{"compound": "MoSb2O6", "space_group": "P-1", "method": "r2SCAN + SOC", "intrinsic σ/τ along the most conductive axis at 900 K [×10¹⁸ per Ω m s]": 0.00033, "undoped σ/τ along the second-best conducting axis at 900 K [×10¹⁸ per Ω m s]": 0.00017, "undoped σ/τ along the least conducting axis at 900 K [×10¹⁸ per Ω m s]": 7.6e-05}
{"compound": "SrP3", "space_group": "C2/m", "method": "r2SCAN + SOC", "remark": "The undoped crystal's own electrons and holes change the coefficient by 10 μV/K or more up to 10¹⁹ per cm³ at 300 K, up to 10²⁰ at 600 K and up to 10²⁰ at 900 K, and the second set's often at heavier doping and lower temperature too. Those values hang on the gap, and on giving electrons and holes the same relaxation time. r2SCAN can close a real gap. HSE06 gives these bands a gap of 0.31 eV", "undoped σ/τ along the least conducting axis at 300 K [×10¹⁸ per Ω m s]": 0.34, "undoped σ/τ along the least conducting axis at 600 K [×10¹⁸ per Ω m s]": 1.2, "undoped σ/τ along the least conducting axis at 900 K [×10¹⁸ per Ω m s]": 2.7}
{"compound": "ordered MoTe0.5SeS0.5", "space_group": "P3m1", "method": "HSE06 + SOC", "σa/τ (undoped, 300 K) [×10¹⁸ per Ω m s]": 20, "σa/τ (undoped, 600 K) [×10¹⁸ per Ω m s]": 21, "σa/τ (undoped, 900 K) [×10¹⁸ per Ω m s]": 22}
{"compound": "MgTiRhAl", "space_group": "F-43m", "method": "r2SCAN + SOC", "remark": "The undoped crystal's own electrons and holes change the coefficient by 10 μV/K or more up to 10¹⁸ per cm³ at 600 K and up to 10¹⁹ at 900 K, and the second set's often at heavier doping and lower temperature too. Those values hang on the gap, and on giving electrons and holes the same relaxation time. HSE06 gives these bands a gap of 1.11 eV", "σ/τ (undoped, 600 K) [×10¹⁸ per Ω m s]": 0.0066, "σ/τ (undoped, 900 K) [×10¹⁸ per Ω m s]": 0.19}
{"compound": "TmMgSn", "space_group": "I4/mmm", "method": "r2SCAN + SOC", "remark": "The undoped crystal's own electrons and holes change the coefficient by 10 μV/K or more up to 10²⁰ per cm³ at 300 K, up to 10²¹ at 600 K and up to 10²¹ at 900 K, and the second set's often at heavier doping and lower temperature too. Those values hang on the overlap, and on giving electrons and holes the same relaxation time. r2SCAN can close a real gap. In the DFT code and without spin-orbit coupling, HSE06 gives these bands no gap", "σ/τ (undoped, 300 K) [×10¹⁸ per Ω m s]": 190, "σ/τ (undoped, 600 K) [×10¹⁸ per Ω m s]": 190, "σ/τ (undoped, 900 K) [×10¹⁸ per Ω m s]": 200}
{"compound": "PbSn3Te4", "space_group": "Cmmm", "method": "r2SCAN + SOC", "remark": "The undoped crystal's own electrons and holes change the coefficient by 10 μV/K or more up to 10¹⁸ per cm³ at 300 K, up to 10¹⁹ at 600 K and up to 10²⁰ at 900 K, and the second set's often at heavier doping and lower temperature too. Those values hang on the gap, and on giving electrons and holes the same relaxation time. r2SCAN usually makes a gap too narrow. HSE06 gives these bands a gap of 0.05 eV", "σ/τ (undoped, 300 K) [×10¹⁸ per Ω m s]": 0.98, "σ/τ (undoped, 600 K) [×10¹⁸ per Ω m s]": 3.1, "σ/τ (undoped, 900 K) [×10¹⁸ per Ω m s]": 7.4}
{"compound": "Al2GeO", "space_group": "I-42d", "method": "HSE06 + SOC", "σ/τ (undoped, 300 K) [×10¹⁸ per Ω m s]": 18, "σ/τ (undoped, 600 K) [×10¹⁸ per Ω m s]": 21, "σ/τ (undoped, 900 K) [×10¹⁸ per Ω m s]": 26}
{"compound": "monoclinic Cu2SiS3", "method": "r2SCAN + SOC", "intrinsic σ/τ along the most conductive axis at 900 K [×10¹⁸ per Ω m s]": 0.00064, "undoped σ/τ along the second-best conducting axis at 900 K [×10¹⁸ per Ω m s]": 0.00033, "undoped σ/τ along the least conducting axis at 900 K [×10¹⁸ per Ω m s]": 0.00024}
{"compound": "BaSiTe3", "space_group": "P-1", "method": "r2SCAN + SOC", "remark": "The undoped crystal's own electrons and holes change the coefficient by 10 μV/K or more up to 10¹⁸ per cm³ at 900 K, and the second set's often at heavier doping and lower temperature too. Those values hang on the gap, and on giving electrons and holes the same relaxation time. r2SCAN usually makes a gap too narrow. HSE06 gives these bands a gap of 1.43 eV", "intrinsic σ/τ along the most conductive axis at 600 K [×10¹⁸ per Ω m s]": 0.00038, "intrinsic σ/τ along the most conductive axis at 900 K [×10¹⁸ per Ω m s]": 0.023, "undoped σ/τ along the second-best conducting axis at 600 K [×10¹⁸ per Ω m s]": 0.00014, "undoped σ/τ along the second-best conducting axis at 900 K [×10¹⁸ per Ω m s]": 0.0091, "undoped σ/τ along the least conducting axis at 600 K [×10¹⁸ per Ω m s]": 7.8e-05, "undoped σ/τ along the least conducting axis at 900 K [×10¹⁸ per Ω m s]": 0.0056}
{"compound": "ordered In0.5Ga0.5Sb", "space_group": "I-42d", "method": "r2SCAN + SOC", "remark": "The undoped crystal's own electrons and holes change the coefficient by 10 μV/K or more up to 10¹⁸ per cm³ at 300 K, up to 10¹⁹ at 600 K and up to 10¹⁹ at 900 K, and the second set's often at heavier doping and lower temperature too. Those values, of which some even have their sign reversed, hang on the gap, and on giving electrons and holes the same relaxation time. r2SCAN usually makes a gap too narrow. HSE06 gives these bands a gap of 0.39 eV", "σ/τ (undoped, 300 K) [×10¹⁸ per Ω m s]": 0.16, "σ/τ (undoped, 600 K) [×10¹⁸ per Ω m s]": 0.59, "σ/τ (undoped, 900 K) [×10¹⁸ per Ω m s]": 1.3}
{"compound": "AlGeTe3", "space_group": "P-31m", "method": "r2SCAN + SOC", "remark": "The undoped crystal's own electrons and holes change the coefficient by 10 μV/K or more up to 10¹⁸ per cm³ at 900 K, and the second set's often at heavier doping and lower temperature too. Those values hang on the gap, and on giving electrons and holes the same relaxation time. r2SCAN usually makes a gap too narrow. HSE06 gives these bands a gap of 1.39 eV", "σa/τ (undoped, 600 K) [×10¹⁸ per Ω m s]": 0.00014, "σa/τ (undoped, 900 K) [×10¹⁸ per Ω m s]": 0.012, "undoped electrical conductivity over relaxation time along the c axis at 600 K [×10¹⁸ per Ω m s]": 4.6e-05, "undoped electrical conductivity over relaxation time along the c axis at 900 K [×10¹⁸ per Ω m s]": 0.0054}
{"compound": "PrAsS", "space_group": "Pnma", "method": "hybrid DFT (HSE06)", "undoped electrical conductivity over relaxation time along the c axis at 300 K [×10¹⁸ per Ω m s]": 1.6, "undoped electrical conductivity over relaxation time along the c axis at 600 K [×10¹⁸ per Ω m s]": 5.3, "undoped electrical conductivity over relaxation time along the c axis at 900 K [×10¹⁸ per Ω m s]": 9.1}
{"compound": "BiTeSe", "space_group": "C2/m", "method": "r2SCAN + SOC", "remark": "The undoped crystal's own electrons and holes change the coefficient by 10 μV/K or more up to 10¹⁹ per cm³ at 600 K and up to 10²⁰ at 900 K, and the second set's often at heavier doping and lower temperature too. Those values hang on the gap, and on giving electrons and holes the same relaxation time. r2SCAN usually makes a gap too narrow. HSE06 gives these bands a gap of 0.33 eV", "undoped σ/τ along the least conducting axis at 300 K [×10¹⁸ per Ω m s]": 0.0075, "undoped σ/τ along the least conducting axis at 600 K [×10¹⁸ per Ω m s]": 0.30, "undoped σ/τ along the least conducting axis at 900 K [×10¹⁸ per Ω m s]": 1.4}
{"compound": "Cs2P3", "space_group": "Fmmm", "method": "HSE06 + SOC", "σ/τ (undoped, 900 K) [×10¹⁸ per Ω m s]": 0.0013}
{"compound": "CaZnSbF", "space_group": "P4/nmm", "method": "r2SCAN + SOC", "remark": "The undoped crystal's own electrons and holes change the coefficient by 10 μV/K or more up to 10¹⁹ per cm³ at 600 K and up to 10¹⁹ at 900 K, and the second set's often at heavier doping and lower temperature too. Those values, of which some even have their sign reversed, hang on the gap, and on giving electrons and holes the same relaxation time. r2SCAN usually makes a gap too narrow. HSE06 gives these bands a gap of 0.76 eV", "σa/τ (undoped, 300 K) [×10¹⁸ per Ω m s]": 0.0029, "σa/τ (undoped, 600 K) [×10¹⁸ per Ω m s]": 0.31, "σa/τ (undoped, 900 K) [×10¹⁸ per Ω m s]": 1.9, "undoped electrical conductivity over relaxation time along the c axis at 300 K [×10¹⁸ per Ω m s]": 5.8e-05, "undoped electrical conductivity over relaxation time along the c axis at 600 K [×10¹⁸ per Ω m s]": 0.0038, "undoped electrical conductivity over relaxation time along the c axis at 900 K [×10¹⁸ per Ω m s]": 0.016}
{"compound": "Sr2Sb2O2Te3", "space_group": "C2/m", "method": "HSE06 + SOC", "intrinsic σ/τ along the most conductive axis at 600 K [×10¹⁸ per Ω m s]": 0.084, "intrinsic σ/τ along the most conductive axis at 900 K [×10¹⁸ per Ω m s]": 0.87, "undoped σ/τ along the second-best conducting axis at 900 K [×10¹⁸ per Ω m s]": 0.55}
{"compound": "B2 ScRh", "space_group": "Pm-3m", "method": "r2SCAN + SOC", "remark": "The undoped crystal's own electrons and holes change the coefficient by 10 μV/K or more up to 10²¹ per cm³ at 300 K, up to 10²¹ at 600 K and up to 10²¹ at 900 K, and the second set's often at heavier doping and lower temperature too. Those values, of which some even have their sign reversed, hang on the overlap, and on giving electrons and holes the same relaxation time", "σ/τ (undoped, 300 K) [×10¹⁸ per Ω m s]": 400, "σ/τ (undoped, 600 K) [×10¹⁸ per Ω m s]": 410, "σ/τ (undoped, 900 K) [×10¹⁸ per Ω m s]": 420}
{"compound": "TmAgTe2", "space_group": "P-421m", "method": "hybrid DFT (HSE06)", "σa/τ (undoped, 900 K) [×10¹⁸ per Ω m s]": 0.00078, "undoped electrical conductivity over relaxation time along the c axis at 900 K [×10¹⁸ per Ω m s]": 0.0015}
{"compound": "Bi2ZnTiO6 (bismuth zinc titanate)", "space_group": "Cm", "method": "r2SCAN + SOC", "σ/τ (undoped, 900 K) [×10¹⁸ per Ω m s]": 0.0010}
{"compound": "ordered HgTe0.25Se0.25S0.5", "space_group": "I-42m", "method": "r2SCAN + SOC", "remark": "The undoped crystal's own electrons and holes change the coefficient by 10 μV/K or more up to 10¹⁹ per cm³ at 300 K, up to 10²⁰ at 600 K and up to 10²⁰ at 900 K, and the second set's often at heavier doping and lower temperature too. Those values, of which some even have their sign reversed, hang on the gap, and on giving electrons and holes the same relaxation time. r2SCAN usually makes a gap too narrow", "σa/τ (undoped, 300 K) [×10¹⁸ per Ω m s]": 0.80, "σa/τ (undoped, 600 K) [×10¹⁸ per Ω m s]": 2.2, "σa/τ (undoped, 900 K) [×10¹⁸ per Ω m s]": 4.0, "undoped electrical conductivity over relaxation time along the c axis at 300 K [×10¹⁸ per Ω m s]": 0.68, "undoped electrical conductivity over relaxation time along the c axis at 600 K [×10¹⁸ per Ω m s]": 2.0, "undoped electrical conductivity over relaxation time along the c axis at 900 K [×10¹⁸ per Ω m s]": 3.7}
{"compound": "BaSr2Bi2", "space_group": "P-3m1", "method": "r2SCAN + SOC", "remark": "The undoped crystal's own electrons and holes change the coefficient by 10 μV/K or more up to 10¹⁸ per cm³ at 900 K, and the second set's often at heavier doping and lower temperature too. Those values hang on the gap, and on giving electrons and holes the same relaxation time. r2SCAN usually makes a gap too narrow. HSE06 gives these bands a gap of 1.01 eV", "σa/τ (undoped, 600 K) [×10¹⁸ per Ω m s]": 0.00021, "σa/τ (undoped, 900 K) [×10¹⁸ per Ω m s]": 0.013, "undoped electrical conductivity over relaxation time along the c axis at 600 K [×10¹⁸ per Ω m s]": 0.00038, "undoped electrical conductivity over relaxation time along the c axis at 900 K [×10¹⁸ per Ω m s]": 0.020}
{"compound": "Ta3Ga2", "space_group": "P4/mbm", "method": "HSE06 + SOC", "σ/τ (undoped, 300 K) [×10¹⁸ per Ω m s]": 310, "σ/τ (undoped, 600 K) [×10¹⁸ per Ω m s]": 300, "σ/τ (undoped, 900 K) [×10¹⁸ per Ω m s]": 300}
{"compound": "YBiO4", "space_group": "P21/c", "method": "r2SCAN + SOC", "remark": "The undoped crystal's own electrons and holes change the coefficient by 10 μV/K or more up to 10¹⁸ per cm³ at 900 K, and the second set's often at heavier doping and lower temperature too. Those values hang on the gap, and on giving electrons and holes the same relaxation time. r2SCAN usually makes a gap too narrow. HSE06 gives these bands a gap of 2.29 eV; The holes are so heavy that they may hop rather than move in bands, which the calculation assumes", "σ/τ (undoped, 900 K) [×10¹⁸ per Ω m s]": 0.0020}
{"compound": "Bi2GeSe4", "space_group": "R3m", "method": "r2SCAN + SOC", "remark": "The undoped crystal's own electrons and holes change the coefficient by 10 μV/K or more up to 10¹⁹ per cm³ at 300 K, up to 10²⁰ at 600 K and up to 10²⁰ at 900 K, and the second set's often at heavier doping and lower temperature too. Those values, of which some even have their sign reversed, hang on the overlap, and on giving electrons and holes the same relaxation time. r2SCAN can close a real gap. HSE06 gives these bands a gap of 0.03 eV", "σ/τ (undoped, 300 K) [×10¹⁸ per Ω m s]": 2.2, "σ/τ (undoped, 600 K) [×10¹⁸ per Ω m s]": 5.0, "σ/τ (undoped, 900 K) [×10¹⁸ per Ω m s]": 8.1}